At the r2SCAN level, RhSnBi (F-43m) shows a convex hull distance ΔE_hull of 122 meV per atom, a cohesion energy of 3.87 eV/atom, a density of states at the Fermi level of 0.58 per eV per atom, a bare Sommerfeld coefficient of 4.08 mJ/(mol K²), a theoretical density of 10.27 g/cc and a formation energy with SOC of -0.166 eV/atom.
At the r2SCAN level, YAu2In2 (Pmmn) shows a convex hull distance ΔE_hull of 34 meV per atom, a cohesion energy of 3.78 eV/atom, a density of states at the Fermi level of 0.24 per eV per atom, a bare Sommerfeld coefficient of 2.85 mJ/(mol K²), a theoretical density of 10.16 g/cc and a formation energy with SOC of -0.647 eV/atom.
According to r2SCAN, Zr2PN (P63/mmc) has a convex hull distance ΔE_hull of 101 meV per atom, a cohesion energy of 6.54 eV/atom, a density of states at the Fermi level of 0.14 per eV per atom, a bare Sommerfeld coefficient of 1.32 mJ/(mol K²) and a theoretical density of 6.22 g/cc.
At the r2SCAN level, Co75Y25 metallic glass (remark: a learned potential made the glass) shows a vibrational entropy at 300 K of 4.10 k_B per atom and a phonon zero-point energy of 30.6 meV per atom.